Calculated properties

| compound | symmetry | method | result |
|---|---|---|---|
| AgBiSe2 | Fd-3m, no. 227 | HSE06 | theoretical smallest direct gap 1.84 eV |
| cordierite (Mg2Al4Si5O18) | - | r2SCAN | mean net atomic charge of Mg from Bader analysis 1.78 e; mean net atomic charge of Al from Bader analysis 2.58 e; mean net atomic charge of Si from Bader analysis 3.35 e; mean net atomic charge of O from Bader analysis -1.70 e |